- fluorite-type LuH<sub>2</sub>: DFT (r2SCAN) volume of the unit cell 125.3 Å³, number of formula units Z 4
- TlAlO2 [Fd-3m]: PET-MAD-S 1.6 (machine-learned potential) volume of the unit cell 511.8 Å³, number of atoms in the cell 32, volume per atom 15.99 Å³
- YbGa<sub>5</sub> [I4/mmm]: r2SCAN+rVV10 volume of the unit cell 456.2 Å³, number of formula units Z 4
- monoclinic CrS: DFT (r2SCAN) volume of the unit cell 133.4 Å³, number of atoms in the cell 8
- Sr2MnMoO6 [P21/c]: r2SCAN+U+rVV10 volume of the unit cell (20 atoms) 254.2 Å³
- EuLi₂N₂ [P-3m1]: DFT (r2SCAN) volume of the unit cell (5 atoms) 59.00 Å³
- Au<sub>7</sub>Cu<sub>2</sub> [P-31m]: SevenNet-l3i5 (machine-learned potential) volume of the unit cell (9 atoms) 152.3 Å³, volume per atom 16.93 Å³
- Ca5Au2 [C2/c]: DFT (r2SCAN) volume of the unit cell 890.9 Å³, number of formula units Z 4
- quartz (SiO<sub>2</sub>) [P3<sub>1</sub>21]: PET-OMAD-S (machine-learned potential) volume of the unit cell (Z = 3) 116.0 Å³
- CrFeCo<sub>4</sub>Al<sub>2</sub> [R-3m]: DFT (PBEsol) volume of the unit cell (hexagonal axes, 24 atoms) 267.9 Å³
- mullite-type Al<sub>5</sub>O<sub>6</sub>(BO<sub>3</sub>): DFT (r2SCAN) volume of the unit cell 655.2 Å³, number of formula units Z 4, volume per atom 10.92 Å³
- alpha-CsCl: AM05 volume of the unit cell 70.44 Å³, number of atoms in the cell 2